Np2LiKCl8 (P-1, no. 2) / r2SCAN+rVV10 / volume of the conventional unit cell: 347.0 Å³ / number of formula units Z: 1
Ni3Fe2Y (Cmmm, no. 65) / r²SCAN / volume of the conventional unit cell: 168.5 Å³ / number of atoms in the cell: 12
Ge4Si (C2/m, no. 12) / SevenNet-0 (machine-learned potential) / volume of the conventional unit cell: 456.4 Å³ / number of formula units Z: 4 / volume per atom: 22.82 Å³
CuIn2GeO5 (P3m1, no. 156) / r2SCAN+rVV10 / volume of the conventional unit cell: 110.0 Å³ / number of formula units Z: 1 / volume per atom: 12.22 Å³